Calculated properties

DFT (r2SCAN) predicts that Rh3Ce (Pm-3m, cubic) has a cell volume (4 atoms) of 65.52 Å³.

DFT (LDA) predicts that ordered RuGe0.25Si0.75 (R3, rhombohedral) has a cell volume (hexagonal axes, 24 atoms) of 311.9 Å³.

PET-MAD-S 1.6 (machine-learned potential) predicts that Zr4HfRu (P4/mmm) has a cell volume (6 atoms) of 127.5 Å³.

PET-MAD-S 1.6 (machine-learned potential) predicts that La2RuSi (R3m) has a cell volume (hexagonal axes, Z = 3) of 354.0 Å³ and a volume per atom of 29.50 Å³.

PET-OMat-S+D3(BJ) (machine-learned potential) gives Sn3HfO8 (C2/m, monoclinic) a cell volume of 299.1 Å³ and a number of formula units Z of 2.

DFT-PBEsol gives Pt2Co3Rh (P2/m, monoclinic) a cell volume of 76.27 Å³ and a number of formula units Z of 1.

DFT-PBEsol gives PdYMg (P6_3/mmc, hexagonal) a cell volume (6 atoms) of 125.6 Å³ and a volume per atom of 20.94 Å³.

DFT-PBE predicts that Cu2CaO2 (I4_1/amd, tetragonal) has a cell volume (Z = 4) of 270.8 Å³.